{"compound": "KCuAlF6", "space_group": "Pnma, orthorhombic", "method": "r2SCAN+U", "F 2p PDOS per atom integrated over occupied states": 5.7, "band center ε_2p − E_VBM of occupied F states [eV]": -2.82}
{"compound": "K2Zn(H2P2O7)2·2H2O", "space_group": "P-1, triclinic", "system": "F incorporated on the O sublattice (F_{O}), Wyckoff site 2i, x = 0.05, y = 0.21, z = 0.77", "method": "HSE06", "trap level E_t − E_v (+/-) [eV]": 4.43, "trap depth E_c − E_t (+/-) [eV]": 2.70}
{"compound": "LuRuO4", "space_group": "P21/c, monoclinic", "method": "r2SCAN and HSE06", "static ε_r": 30}
{"compound": "Rb2NaGaAs2", "space_group": "Ibam, orthorhombic", "method": "r2SCAN+rVV10 shifted to the HSE06 gap", "refractive index in the long-wavelength limit": 2.65, "high-frequency dielectric constant": 7.00, "589 nm refractive index": 3.27, "birefringence in the long-wavelength limit": 0.175, "optical birefringence at 589 nm": 0.224, "photon energy hν at the 1 per micron onset of direct absorption [eV]": 1.77}
{"compound": "orthorhombic CuGeO3", "space_group": "Pmma", "method": "PBEsol+U", "static ε_r": 8}
{"compound": "Al2NP", "space_group": "Pmn21, orthorhombic", "method": "r2SCAN", "volume per atom [Å³/atom]": 15}
{"compound": "CdSe", "space_group": "R3m", "system": "holes", "method": "r2SCAN with spin–orbit coupling", "remark": "The undoped crystal's own electrons and holes change the coefficient by 10 μV/K or more up to 10¹⁸ per cm³ at 900 K, and the second set's often at heavier doping and lower temperature too. Those values hang on the gap, and on giving electrons and holes the same relaxation time. r2SCAN usually makes a gap too narrow. HSE06 gives these bands a gap of 1.44 eV", "thermopower S with 1e+18 carriers/cm³ at 600 K [μV/K]": 609, "thermopower S with 1e+19 carriers/cm³ at 600 K [μV/K]": 412, "thermopower S with 1e+20 carriers/cm³ at 600 K [μV/K]": 221, "thermopower S with 1e+21 carriers/cm³ at 600 K [μV/K]": 83}
{"compound": "perovskite potassium zinc fluoride", "space_group": "Pm-3m, cubic", "system": "pressurized to 15 GPa", "method": "HSE06", "calculated electronic band gap [eV]": 6.8}
{"compound": "LiTaO2", "space_group": "P63/mmc", "method": "r2SCAN", "hole polaron coupling constant (Froehlich alpha)": 0.927, "hole polaron binding energy [meV]": 63, "polaron effective mass m_p* (holes) [m_e]": 0.81, "mean LO phonon frequency ω_LO [meV]": 66}
{"compound": "C21H16NOP", "space_group": "P-1, triclinic", "method": "HSE06", "calculated minimum direct energy gap [eV]": 3.40, "bandgap calculated with spin–orbit coupling (SOC) [eV]": 3.37}
{"compound": "La2FeIr3P4", "space_group": "P-4m2, tetragonal", "method": "r2SCAN", "fractional change in magnetic moment per fractional change in volume": 1.24, "bulk modulus (K) [GPa]": 158}
{"compound": "MgZn3Se4", "space_group": "P-43m, cubic", "system": "carriers: holes", "method": "HSE06 with spin-orbit coupling where it matters, averaged at 300 K, over all directions", "HSE06 mean hole effective mass m_h* [m_e]": 0.77}
{"compound": "Cu2InGaS4", "space_group": "I-4, tetragonal", "system": "electrons", "method": "HSE06 with spin–orbit coupling", "(PF/τ)_max (300 K) [×10¹⁰ W/(m K² s)]": 1.7, "(PF/τ)_max (600 K) [×10¹⁰ W/(m K² s)]": 4.5, "(PF/τ)_max (900 K) [×10¹⁰ W/(m K² s)]": 8.0}
{"compound": "LaPt3Ge", "space_group": "Cmcm, orthorhombic", "method": "r2SCAN", "C44 [GPa]": 43.2, "C55 [GPa]": 31.8, "C66 [GPa]": 28.1}
{"compound": "AlNH2", "space_group": "Cm, monoclinic", "method": "HSE06+D3(BJ)", "calculated minimum direct band gap [eV]": 5.587}
{"compound": "CrV(P2O7)2", "space_group": "P1", "method": "r2SCAN+U", "bulk modulus K [GPa]": 72}
{"compound": "Fe5Zn4Si", "space_group": "P4/mmm", "method": "r2SCAN", "remark": "doubtful: it includes the strain energy of another functional's geometry", "E_f [eV/atom]": 0.0}
{"compound": "A15 V3Au", "space_group": "Pm-3n", "method": "r2SCAN", "partial DOS of V 3d states at E_F per eV and V atom": 1.44, "partial DOS of Au 5d states at E_F per eV and Au atom": 0.22}
{"compound": "YAlSe3", "space_group": "Pm, monoclinic", "method": "HSE06, with r2SCAN's spin-orbit correction", "calculated absorber energy bandgap (E_g) in the photodiode [eV]": 2.43}
{"compound": "MgCd2ZnO4", "space_group": "Imma, orthorhombic", "method": "HSE06", "calculated electronic band gap [eV]": 1.9}
{"compound": "nickel monoboride(0 0 1) surface", "space_group": "I41/amd, tetragonal", "system": "Ni-terminated, with B beneath", "method": "r2SCAN", "Ni surface-atom displacement along the outward normal, referenced to the slab center [angstrom]": -0.15}
{"compound": "Li5Ni4FeO10", "space_group": "C2/m, monoclinic", "method": "HSE06", "size of the largest magnetic moment inside any iron atomic sphere [Bohr magnetons]": 4.01, "size of the largest magnetic moment inside any nickel atomic sphere [Bohr magnetons]": 0.87, "size of the largest magnetic moment inside any oxygen atomic sphere [Bohr magnetons]": 0.34}
{"compound": "KNaS", "space_group": "Pnma, orthorhombic", "system": "interstitial K (K_{i}), under the most favorable growth conditions for the defect", "method": "r2SCAN with HSE06 band edges", "defect formation energy ΔH_D,q (q = 0, E_F = E_V) [eV]": 2.79}
{"compound": "Cs2TlF5", "space_group": "C2/m, monoclinic", "method": "r2SCAN with spin–orbit coupling", "electronic band gap at the r2SCAN+SOC level [eV]": 3.82}
{"compound": "Zr6Ta2O17", "space_group": "Ima2", "method": "r2SCAN", "E_f [eV/atom]": -3.5}
{"compound": "Sr2CuAuP2", "space_group": "P-6m2, hexagonal", "method": "r2SCAN", "DOS at E_F with SOC [per eV per atom]": 0.09}
{"compound": "Hg4As5P3", "space_group": "P1, triclinic", "method": "PBEsol", "electron effective mass [m_e]": 0.12}
{"compound": "Ga3PAs2", "space_group": "C2/m, monoclinic", "system": "C2/m configuration, 50% heteroatomic pairs", "method": "HISS", "N(E) within ~0.4 eV of E_F [states/eV per atom]": 0.361}
{"compound": "Hf11Ga10", "space_group": "I4/mmm, tetragonal", "method": "r2SCAN", "Hf 5d PDOS per atom integrated over occupied states": 3.0, "E_F-referenced center of mass of the occupied Hf 5d partial DOS [eV]": -1.96, "Ga 4s PDOS per atom integrated over occupied states": 1.0, "E_F-referenced center of mass of the occupied Ga 4s partial DOS [eV]": -6.79, "Ga 4p PDOS per atom integrated over occupied states": 2.4, "E_F-referenced center of mass of the occupied Ga 4p partial DOS [eV]": -2.69}
{"compound": "CaCu3Se3(0001) surface", "space_group": "R-3, rhombohedral", "method": "r2SCAN", "surface energy σ [J/m²]": 0.4}
{"compound": "Cu2MnBr4", "space_group": "I-42m, tetragonal", "method": "HSE06", "calculated minimum direct energy gap [eV]": 2.88}
{"compound": "Hg2AsF6", "space_group": "C2/m", "method": "r2SCAN+rVV10", "Hg 5d PDOS per atom integrated over occupied states": 10, "E_F-referenced center of mass of the occupied Hg 5d partial DOS [eV]": -5.90, "As 4s PDOS per atom integrated over occupied states": 0.6, "E_F-referenced center of mass of the occupied As 4s partial DOS [eV]": -11.96, "As 4p PDOS per atom integrated over occupied states": 0.9, "E_F-referenced center of mass of the occupied As 4p partial DOS [eV]": -8.19}